At the DFT-r2SCAN level, Ba₅O₉Rh₂ (P321, trigonal) shows an energy above the convex hull of 0.0 meV atom⁻¹, a cohesion energy of 5.16 eV atom⁻¹, a density of states at the Fermi energy of 0.40 per eV per atom, a γ_bare of 15.0 mJ/(mol K²) and a mass density of 6.55 g/cc.
At the DFT-r2SCAN level, Ir₃Ni₃Zr₂ (Pmmm, orthorhombic) shows an energy above the convex hull of 14 meV atom⁻¹, a cohesion energy of 6.45 eV atom⁻¹, a density of states at the Fermi energy of 0.47 per eV per atom, a γ_bare of 8.88 mJ/(mol K²), a mass density of 13.53 g/cc and a DFT+SOC formation energy of -0.601 eV atom⁻¹.
According to DFT-r2SCAN, Co₂Fe (Cmcm, orthorhombic) has an energy above the convex hull of 41 meV atom⁻¹, a cohesion energy of 4.81 eV atom⁻¹, a density of states at the Fermi energy of 0.69 per eV per atom, a γ_bare of 4.86 mJ/(mol K²) and a mass density of 8.56 g/cc.
At the DFT-r2SCAN level, Al₃CuY₂ (Cm, monoclinic) shows an energy above the convex hull of 32 meV atom⁻¹, a cohesion energy of 4.32 eV atom⁻¹, a density of states at the Fermi energy of 0.48 per eV per atom, a γ_bare of 6.84 mJ/(mol K²) and a mass density of 4.40 g/cc.
At the DFT-r2SCAN level, Pd₅Sc₂Si₃ (Cmc2₁, orthorhombic) shows an energy above the convex hull of 56 meV atom⁻¹, a cohesion energy of 5.10 eV atom⁻¹, a density of states at the Fermi energy of 0.46 per eV per atom, a γ_bare of 10.8 mJ/(mol K²) and a mass density of 7.51 g/cc.
At the DFT-r2SCAN level, CuPPtSe₂ (Cmc2₁, orthorhombic) shows an energy above the convex hull of 20 meV atom⁻¹, a cohesion energy of 4.04 eV atom⁻¹, a density of states at the Fermi energy of 0.08 per eV per atom, a γ_bare of 0.90 mJ/(mol K²), a mass density of 8.03 g/cc and a DFT+SOC formation energy of -0.432 eV atom⁻¹.
At the DFT-r2SCAN level, Al₈PdRh₂ (P1̄, triclinic) shows an energy above the convex hull of 101 meV atom⁻¹, a cohesion energy of 4.57 eV atom⁻¹, a density of states at the Fermi energy of 0.31 per eV per atom, a γ_bare of 8.0 mJ/(mol K²) and a mass density of 5.28 g/cc.
According to DFT-r2SCAN, Al₄GePt₃Y₂ (P4̄m2, tetragonal) has an energy above the convex hull of 85 meV atom⁻¹, a cohesion energy of 5.39 eV atom⁻¹, a density of states at the Fermi energy of 0.50 per eV per atom, a γ_bare of 11.7 mJ/(mol K²), a mass density of 8.48 g/cc and a DFT+SOC formation energy of -1.029 eV atom⁻¹.
At the DFT-r2SCAN level, IrMnSi (Pnma, orthorhombic) shows an energy above the convex hull of 0.0 meV atom⁻¹, a cohesion energy of 5.72 eV atom⁻¹, a density of states at the Fermi energy of 0.05 per eV per atom, a γ_bare of 0.36 mJ/(mol K²), a mass density of 10.72 g/cc and a DFT+SOC formation energy of -0.702 eV atom⁻¹.
At the DFT-r2SCAN level, YRuSi2 (Pnma) shows an energy above the convex hull of 31 meV atom⁻¹, a cohesion energy of 5.81 eV atom⁻¹, a density of states at the Fermi energy of 0.42 per eV per atom, a γ_bare of 3.96 mJ/(mol K²) and a mass density of 5.89 g/cc.
At the DFT-r2SCAN level, ScCoSn (Pnma) shows an energy above the convex hull of 22 meV atom⁻¹, a cohesion energy of 4.46 eV atom⁻¹, a density of states at the Fermi energy of 0.32 per eV per atom, a γ_bare of 2.25 mJ/(mol K²), a mass density of 6.65 g/cc and a DFT+SOC formation energy of -0.453 eV atom⁻¹.
At the DFT-r2SCAN level, AuCu₄Th (F4̄3m, cubic) shows an energy above the convex hull of 0.0 meV atom⁻¹, a cohesion energy of 4.46 eV atom⁻¹, a density of states at the Fermi energy of 0.51 per eV per atom, a γ_bare of 7.20 mJ/(mol K²), a mass density of 12.11 g/cc and a DFT+SOC formation energy of -0.316 eV atom⁻¹.
According to DFT-r2SCAN, Au₂Ca₆Ga (Fmmm, orthorhombic) has an energy above the convex hull of 54 meV atom⁻¹, a cohesion energy of 2.98 eV atom⁻¹, a density of states at the Fermi energy of 0.53 per eV per atom, a γ_bare of 11.25 mJ/(mol K²), a mass density of 4.36 g/cc and a DFT+SOC formation energy of -0.519 eV atom⁻¹.
At the DFT-r2SCAN level, La2Pd4Zn3Ge (P-4m2) shows an energy above the convex hull of 53 meV atom⁻¹, a cohesion energy of 3.98 eV atom⁻¹, a density of states at the Fermi energy of 0.49 per eV per atom, a γ_bare of 11.4 mJ/(mol K²) and a mass density of 8.30 g/cc.
At the DFT-r2SCAN level, Pd2PtSn8 (P-1) shows an energy above the convex hull of 114 meV atom⁻¹, a cohesion energy of 3.82 eV atom⁻¹, a density of states at the Fermi energy of 0.47 per eV per atom, a γ_bare of 12.2 mJ/(mol K²), a mass density of 8.26 g/cc and a DFT+SOC formation energy of -0.182 eV atom⁻¹.
At the DFT-r2SCAN level, Ag₃Se₂ (Fdd2, orthorhombic) shows an energy above the convex hull of 69 meV atom⁻¹, a cohesion energy of 2.79 eV atom⁻¹, a density of states at the Fermi energy of 0.50 per eV per atom, a γ_bare of 5.90 mJ/(mol K²) and a mass density of 7.21 g/cc.
At the DFT-r2SCAN level, CaIn₂Pd₅ (I4/mmm, tetragonal) shows an energy above the convex hull of 62 meV atom⁻¹, a cohesion energy of 4.00 eV atom⁻¹, a density of states at the Fermi energy of 0.36 per eV per atom, a γ_bare of 6.72 mJ/(mol K²) and a mass density of 9.54 g/cc.
At the DFT-r2SCAN level, Ni2CuAl (I4/mmm) shows an energy above the convex hull of 8 meV atom⁻¹, a cohesion energy of 4.58 eV atom⁻¹, a density of states at the Fermi energy of 0.29 per eV per atom, a γ_bare of 2.76 mJ/(mol K²) and a mass density of 7.67 g/cc.
According to DFT-r2SCAN, Ag₅Au₆In (Immm, orthorhombic) has an energy above the convex hull of 13 meV atom⁻¹, a cohesion energy of 3.21 eV atom⁻¹, a density of states at the Fermi energy of 0.28 per eV per atom, a γ_bare of 8.0 mJ/(mol K²), a mass density of 14.36 g/cc and a DFT+SOC formation energy of -0.097 eV atom⁻¹.
According to DFT-r2SCAN, AlMg₁₄Mn (P6̄m2, hexagonal) has an energy above the convex hull of 68 meV atom⁻¹, a cohesion energy of 1.90 eV atom⁻¹, a density of states at the Fermi energy of 0.36 per eV per atom, a γ_bare of 13.8 mJ/(mol K²) and a mass density of 2.04 g/cc.
According to r²SCAN+rVV10, BaCrSe₃ (C222₁, orthorhombic) has an energy above the convex hull of 58 meV atom⁻¹, a cohesion energy of 4.15 eV atom⁻¹, a density of states at the Fermi energy of 0.51 per eV per atom, a γ_bare of 6.00 mJ/(mol K²) and a mass density of 5.71 g/cc.
At the DFT-r2SCAN level, Pt₁₄VZn (P4/mmm, tetragonal) shows an energy above the convex hull of 26 meV atom⁻¹, a cohesion energy of 5.60 eV atom⁻¹, a density of states at the Fermi energy of 1.11 per eV per atom, a γ_bare of 41.9 mJ/(mol K²), a mass density of 19.7 g/cc and a DFT+SOC formation energy of -0.228 eV atom⁻¹.
According to DFT-r2SCAN, YMn6Ge6 (P6/mmm) has an energy above the convex hull of 36 meV atom⁻¹, a cohesion energy of 3.88 eV atom⁻¹, a density of states at the Fermi energy of 0.26 per eV per atom, a γ_bare of 7.8 mJ/(mol K²) and a mass density of 7.49 g/cc.
At the DFT-r2SCAN level, AgLaSn (P6₃mc, hexagonal) shows an energy above the convex hull of 0.0 meV atom⁻¹, a cohesion energy of 4.08 eV atom⁻¹, a density of states at the Fermi energy of 0.08 per eV per atom, a γ_bare of 0.57 mJ/(mol K²), a mass density of 7.55 g/cc and a DFT+SOC formation energy of -0.725 eV atom⁻¹.
According to DFT-r2SCAN, CaGa₄La (Immm, orthorhombic) has an energy above the convex hull of 17 meV atom⁻¹, a cohesion energy of 3.59 eV atom⁻¹, a density of states at the Fermi energy of 0.40 per eV per atom, a γ_bare of 5.58 mJ/(mol K²) and a mass density of 5.38 g/cc.
According to DFT-r2SCAN, Hf2Ga3 (Fdd2) has an energy above the convex hull of 0.0 meV atom⁻¹, a cohesion energy of 4.81 eV atom⁻¹, a density of states at the Fermi energy of 0.42 per eV per atom, a γ_bare of 4.95 mJ/(mol K²), a mass density of 10.83 g/cc and a DFT+SOC formation energy of -0.561 eV atom⁻¹.
At the DFT-r2SCAN level, YZr5 (Amm2) shows an energy above the convex hull of 59 meV atom⁻¹, a cohesion energy of 5.37 eV atom⁻¹, a density of states at the Fermi energy of 0.64 per eV per atom, a γ_bare of 9.12 mJ/(mol K²) and a mass density of 6.11 g/cc.
According to DFT-r2SCAN, BNi₈P₂ (C2/m, monoclinic) has an energy above the convex hull of 63 meV atom⁻¹, a cohesion energy of 4.90 eV atom⁻¹, a density of states at the Fermi energy of 0.43 per eV per atom, a γ_bare of 11.1 mJ/(mol K²) and a mass density of 8.11 g/cc.
According to r²SCAN+rVV10, Nb₂Se₂Te₄W (R3m, rhombohedral) has an energy above the convex hull of 80 meV atom⁻¹, a cohesion energy of 4.64 eV atom⁻¹, a density of states at the Fermi energy of 0.30 per eV per atom, a γ_bare of 6.30 mJ/(mol K²), a mass density of 7.65 g/cc and a DFT+SOC formation energy of -0.479 eV atom⁻¹.
At the DFT-r2SCAN level, Au6GaBi (P4/mmm) shows an energy above the convex hull of 46 meV atom⁻¹, a cohesion energy of 3.22 eV atom⁻¹, a density of states at the Fermi energy of 0.33 per eV per atom, a γ_bare of 6.24 mJ/(mol K²), a mass density of 14.95 g/cc and a DFT+SOC formation energy of -0.007 eV atom⁻¹.
According to DFT-r2SCAN, GaYZn₂ (P6₃/mmc, hexagonal) has an energy above the convex hull of 108 meV atom⁻¹, a cohesion energy of 2.91 eV atom⁻¹, a density of states at the Fermi energy of 0.15 per eV per atom, a γ_bare of 1.40 mJ/(mol K²) and a mass density of 6.50 g/cc.
At the DFT-r2SCAN level, CoMg₂Y (Cmcm, orthorhombic) shows an energy above the convex hull of 96 meV atom⁻¹, a cohesion energy of 3.08 eV atom⁻¹, a density of states at the Fermi energy of 0.42 per eV per atom, a γ_bare of 3.96 mJ/(mol K²) and a mass density of 3.87 g/cc.